Crystal, Space group, System, Functional, Remark, Result, experiment
MgCd2Te3, Cc, -, r²SCAN + spin-orbit coupling, -, thermoelectric power of the undoped crystal at 900 K -565 uV/K, -
Au2GaBi, Pmmn, -, DFT (r2SCAN), -, size of the Bi NMR quadrupolar coupling CQ 134 MHz; highest Bi NQR frequency 22.4 MHz, -
In2Ga4AlP7, Imm2, -, GFN1-xTB (tight binding), -, volume per atom 23.1 Å³/atom, -
Mg2Cu6Ga5, Pm-3, -, DFT (r2SCAN), -, volume per atom 14.1 Å³/atom, -
MnInAl, Pmmm, -, hybrid DFT (HSE06), -, E_form 0.08 eV atom⁻¹, -
FeNi3, Pnma, -, DFT (r2SCAN), -, DOS at EF 0.77 per eV per atom, -
PS2, C2/m, -, HSE06+D3(BJ), -, lowest zone-center optical phonon frequency (negative if imaginary) -220.8 cm-1, -
TaFePd4, Cmmm, -, DFT (PBEsol), -, E_form -0.31 eV atom⁻¹, -
Ag2MgMnO4, P2/m, -, r²SCAN+U, -, band gap pressure coefficient 9.6 meV/GPa; calculated V(dE_g/dV) -1.31 eV; calculated rate of change of the minimum vertical gap with the natural logarithm of volume -2.53 eV; d ln M/d ln V 0.61; bulk modulus B 136 GPa, -
Ba3Gd2IrO9, P-3m1, -, DFT (r2SCAN), -, local magnetic moment on Gd 6.78 Bohr magnetons; local magnetic moment on Ir -1.17 Bohr magnetons, -
K3PaSn2S6, C2/m, electron trapped by its own lattice distortion, r²SCAN+rVV10, -, self-trapping energy 0.40 eV; trap level below the conduction band edge 0.82 eV; lattice distortion energy 0.42 eV, -
Hf3Ti2NbN6, C2/m, -, "r²SCAN, harmonic", -, "softest optical mode frequency at the Γ point (r2SCAN, negative for an unstable mode) 78 cm-1; r2SCAN wavenumber of the highest optical mode at Γ excluding the non-analytical term 584 cm-1; lowest r2SCAN phonon frequency at zone-boundary points q = G/2 (negative if imaginary) -39 cm-1; largest imaginary phonon frequency (r2SCAN, given as negative, 0 if none) -39 cm-1; maximum phonon frequency (r2SCAN) 595 cm-1", -
SnSe3, P2_1/m, "(100) facet, film thickness 11.1 Å", DFT (PBEsol), -, surface electron affinity (EA) 4.47 eV, -
Ni2Cr2Ti2O9, P-3c1, (01-13) facet, r²SCAN+U, may be polar, surface energy σ 1.60 J/m2, -
LiLa3B2O8, P-3m1, -, hybrid DFT (HSE06), -, calculated minimum direct band gap 5.74 eV; calculated band gap in the presence of spin-orbit coupling 5.65 eV, -
Fe5Co2, R-3m, -, DFT (r2SCAN), -, site magnetic moment (max.) 3.00 Bohr magnetons; μ_0M_s 2.51 T; absolute DOS spin polarization at EF 4 %; magnetic energy difference ΔE = E_other − EFM (lowest-energy other order) 199 meV per magnetic atom, -
BaAg3Ga2, C2/m, -, DFT (r2SCAN), -, Ga 4p orbital occupancy per atom 2.7; EF-referenced center of mass of the occupied Ga 4p partial DOS -2.27 eV, -
scandium(III) selenide (Sc2Se3), C2/c, -, DFT (r2SCAN), -, elastic modulus c46 6.4 GPa, -
KNaSnBr6, P-31c, -, r²SCAN+rVV10, -, K 3p orbital occupancy per atom 6.0; barycentre of the filled part of the K 3p band referenced to the valence band edge Ev -11.77 eV; Sn 5s orbital occupancy per atom 1.2; barycentre of the filled part of the Sn 5s band referenced to the valence band edge Ev -7.14 eV; Sn 5p orbital occupancy per atom 1.9; Br 4p orbital occupancy per atom 5.5, -
V4As3, C2/m, -, DFT (r2SCAN), -, R at λ = 450 nm 44 %; R at λ = 550 nm 46 %; R at λ = 633 nm 48 %; R at λ = 650 nm 49 %, -
Nb4Co5Ir3, P2/m, -, PET-OMat-S (machine-learned potential), -, E_form -0.25 eV atom⁻¹, -
MgZrPt2Bi2, I-42d, -, hybrid DFT (HSE06), -, calculated band gap in the presence of spin-orbit coupling 0.00 eV, -
BiZnO3, R3, electron carriers, HSE06 + spin-orbit coupling, -, Seebeck coefficient at 900 K and a carrier concentration of 1e+18 cm⁻³ -632 uV/K; Seebeck coefficient at 900 K and a carrier concentration of 1e+19 cm⁻³ -436 uV/K; Seebeck coefficient at 900 K and a carrier concentration of 1e+20 cm⁻³ -243 uV/K; Seebeck coefficient at 900 K and a carrier concentration of 1e+21 cm⁻³ -87 uV/K, -
Rb3K2AgSb2, R-3m, -, DFT-LDA, -, volume per atom 35.5 Å³/atom, -
BiOCl(001) grown on Ca2AsI(10-14), -, -, r²SCAN+rVV10 with HSE06 band edges, -, barrier height for holes going from the film to the substrate -3.40 eV; barrier height for electrons going from the substrate to the film -2.14 eV, -
Hf4AgC2S, P-6m2, -, DFT (PBEsol), -, lowest zone-center optical phonon frequency (negative if imaginary) 54.38 cm-1; phonon-limited basal-plane resistivity at 300 K 35.62 micro-ohm cm; ρph(300 K) along c 85.04 micro-ohm cm; EPC constant λ 0.616; conduction-electron mean free path at 300 K 4.380 nm, -
LiSrB3S6, Cc, -, r²SCAN shifted to the HSE06 gap, -, "refractive index (589 nm, 13° from c) 1.87; refractive index for 589 nm light polarised parallel to the b-axis 2.28; n(589 nm) at 14° from the a axis 2.29", -
MgCd4S2Te3, R3m, -, DFT (r2SCAN), -, E_form -0.74 eV atom⁻¹, -
BiTeS, C2/m, uniaxial [010] strain of +1.2%, DFT (PBEsol), -, lowest zone-center optical phonon frequency (negative if imaginary) 27.66 cm-1, -
lanthanum oxide (La2O3), R-3c, -, DFT (r2SCAN), -, constant-volume specific heat capacity at 298 K 0.334 kJ/(kg K), -
rutile-type iridium oxide, -, -, DFT (r2SCAN), -, coefficient of thermal expansion (CTE) in the a direction at 300 K 4.0 ppm/°C; coefficient of linear thermal expansion (CLTE) parallel to b at 300 K 4.0 ppm/°C; linear thermal expansion coefficient along the c axis at 300 K 2.0 ppm/°C, "linear thermal expansion coefficient 3.8 10⁻⁶/K (in the basal plane, 300 K), linear thermal expansion coefficient 1.7 10⁻⁶/K (along c, 300 K)"
YGaBr6, Fm-3m, -, LAK, -, effective mass of electrons 0.30 m₀, -